- YSc2Zn6 (space group P6/mmm): r²SCAN formation energy -0.4 eV/atom
- HoFe5P3 (space group Pnma): r²SCAN formation energy -0.6 eV/atom
- C₁₄H₁₈Cl₂N₂Pd (space group P1̄, No. 2): r2SCAN+rVV10 formation energy -0.2 eV/atom
- Na2 S1 Sb2 Se1 Te2 (space group P1, No. 1): AM05 formation energy -0.5 eV/atom
- TlHgPuCl6 (space group P-31c): r2SCAN+U formation energy -1.6 eV/atom
- Y-Ni-Pt compound Y₂Ni₅Pt₅ (space group Pmmm, No. 47): r²SCAN formation energy -0.6 eV/atom
- Ca-La-Ag compound CaLa₂Ag₃ (space group P4/mmm, No. 123): r²SCAN formation energy -0.3 eV/atom
- Ba1 Ca1 O8 S2 (space group R3̄, No. 148): GGA-PBEsol formation energy -2.3 eV/atom
- Na3La2PaSe6 (space group C2/m): r2SCAN+rVV10 formation energy -1.8 eV/atom
- NiVF₄ (nickel vanadium fluoride) (space group Cmmm, No. 65): r2SCAN+U formation energy -2.7 eV/atom
- Al2 P1 Sb1 (space group R3̄m, No. 166): GGA-PBEsol formation energy -0.2 eV/atom
- Ta-Nb compound TaNb₇ (space group Immm, No. 71): HSE formation energy 0.0 eV/atom
- tetragonal TlInTe2 (space group I4/mcm): r2SCAN+D4 formation energy -0.5 eV/atom
- Nb3 S6 Sb1 (space group R3m, No. 160): r2SCAN+rVV10 formation energy -1.1 eV/atom
- S2 Sb1 (space group C2/m, No. 12): HSE06+D3(BJ) formation energy -0.3 eV/atom
- Ti-Ta-Mo compound TiTaMo₄ (space group F4̄3m, No. 216): GGA-PBEsol formation energy 0.0 eV/atom
- Co-Pt-Cu compound CoPt₄Cu (space group P4/mmm, No. 123): r²SCAN formation energy -0.1 eV/atom
- marcasite-type OsAs₂: HSEsol formation energy -0.4 eV/atom
- Ge1 Lu1 Te1 (space group P4/nmm, No. 129): GGA-PBEsol formation energy -0.9 eV/atom
- thallium bismuth diselenide (TlBiSe₂) (space group R3̄m, No. 166): r2SCAN+rVV10 formation energy -0.5 eV/atom
- Ca₄GaP (calcium gallium phosphide) (space group P4/mmm, No. 123): r²SCAN formation energy -0.7 eV/atom
- LuTaGe4 (space group Amm2): PET-OMAD-S (machine-learned potential) formation energy -0.4 eV/atom
- MgAl2O4 spinel (space group Fd-3m): revPBE+D3 formation energy -3.0 eV/atom [expt.: formation enthalpy = -2299.3 kJ/mol (spinel, 298 K)]
- Mg2 Nb3 O20 Pb4 Sb1 (space group Cm, No. 8): r²SCAN formation energy -2.0 eV/atom
- Rb₂Ni₂CoS₄ (rubidium nickel cobalt sulfide) (space group Fmmm, No. 69): r²SCAN formation energy -0.8 eV/atom
- KEuS₂ (potassium europium sulfide) (space group R3̄m, No. 166): r2SCAN+rVV10 formation energy -1.9 eV/atom
- H1 I2 K3 (space group Pnma, No. 62): r2SCAN+rVV10 formation energy -1.2 eV/atom
- SrMg2InSn (space group I4mm): MS-B86bl (remark: doubtful: it includes the strain energy of another functional's geometry) formation energy -0.4 eV/atom
- NaLi₃O₄ (sodium lithium oxide) (space group P1̄, No. 2), ordered P1̄ structure with 44% unlike-atom pairs: GGA-PBEsol (remark: doubtful: a label or description may not fit the structure that was computed) formation energy -1.3 eV/atom
- TiPd3Sn (space group Cmcm): r²SCAN formation energy -0.6 eV/atom
- Na4Ge2Te5 (space group P-1): r2SCAN+rVV10 formation energy -0.7 eV/atom
- MgPd3Au3 (space group P63/m): r²SCAN formation energy -0.3 eV/atom